DFT results

DFT-r2SCAN run on CaSc3Ni8 (R3m) finished: ωp = 3.05 eV, rms band velocity at the Fermi level = 2.92 ×10⁵ m/s, product of electrical resistivity ρ and carrier mean free path λ = 16.2 ×10⁻¹⁶ Ω m², ħω_p,min = 2.99 eV, maximum Drude plasma frequency = 3.15 eV, best-axis ρλ = 15.3 ×10⁻¹⁶ Ω m²
DFT-r2SCAN run on RhPd7Pt4 (P-3m1) finished: Rh atomic magnetic moment μ(Rh) = 1.11 Bohr magnetons
r2SCAN+U run on BaCoTe2O8 (No. 12) finished: shear modulus of elasticity = 17.6 GPa, Young's modulus = 45.9 GPa, Poisson ratio = 0.30, ρ_calc = 4.91 g cm⁻³, bulk modulus −V(∂P/∂V) = 31.6 GPa, elastic anisotropy (universal index) = 4.2
r2SCAN+U run on CsFe(SO4)2 (No. 147) finished: largest phonon frequency in the Brillouin zone = 1266 cm-1, average phonon wavenumber = 476 cm-1, Debye temp. (from avg. phonon frequency) = 913 K, largest gap in the phonon spectrum = 359 cm-1, energy of zero-point lattice vibrations = 88.5 meV/atom, constant-volume specific heat capacity at 298 K = 0.521 J/g·K
DFT-PBEsol run on BZrN2Cl (No. 119) finished: ΔHf = -1.24 eV per atom
r2SCAN with HSE06 band edges run on YSnF7 (No. 14), interstitial Sn (Sn_i) (remark: further charges may be stable) finished: emission bandwidth at 300 K for hole capture by a center of charge 0 = 0.77 eV
r2SCAN + spin-orbit coupling run on BaHf(BO3)2 (No. 167), p-type conduction finished: Seebeck coefficient at 600 K and a carrier concentration of 1e+18 cm⁻³ = 743 μV K⁻¹, Seebeck coefficient at 600 K and a carrier concentration of 1e+19 cm⁻³ = 545 μV K⁻¹, Seebeck coefficient at 600 K and a carrier concentration of 1e+20 cm⁻³ = 347 μV K⁻¹, Seebeck coefficient at 600 K and a carrier concentration of 1e+21 cm⁻³ = 157 μV K⁻¹
DFT-r2SCAN run on Cs16Hg7CdI8Br24 (Cm), (001) surface finished: E_surf = 0.07 J/m^2